DFT results

zinc-blende GaP (space group No. 216) by RPBE+D3 => volume of the unit cell 168.5 Å³, number of formula units Z 4
NbMnP2 (space group Pnma) by r2SCAN => unit cell volume (16 atoms) 234.6 Å³
Si3C2Ge (space group Pmn21) by r2SCAN => conventional cell volume 153.9 Å³, number of formula units Z 2
Fe3Co2PdNi6 (space group No. 25) by MACE-MPA-0 (machine-learned potential) => unit-cell volume 139.9 Å³, number of atoms in the cell 12
HfB2O5 (space group P21/c) by r2SCANh => cell volume V (32 atoms) 269.8 Å³
chalcopyrite ZnGeP2 (space group I-42d) by LDA => conventional cell volume 307.5 Å³, number of formula units Z 4, volume per atom 19.22 Å³
FeSeO4 (space group No. 31) by r2SCAN+rVV10 (remark: not the ground state) => cell volume 141.2 Å³, number of formula units Z 2
RhTe8 (space group R-3) by r2SCAN+rVV10 => volume of the conventional unit cell (hexagonal axes, Z = 3) 839.2 Å³
AuCrTeSe (space group No. 160) by HSE06 => unit-cell volume (hexagonal axes, 12 atoms) 306.6 Å³
BaPdTe (space group P-6m2) by PET-MAD-S 1.6 (machine-learned potential) => cell volume 88.58 Å³, number of atoms in the cell 3, volume per atom 29.53 Å³
Be2MnO3 (space group No. 36) by r2SCAN => cell volume 203.5 Å³, number of atoms in the cell 24, volume per atom 8.480 Å³
ordered Ba0.5Sr0.5O (space group No. 166) by WC => unit cell volume (hexagonal axes) 224.3 Å³, number of atoms in the cell 12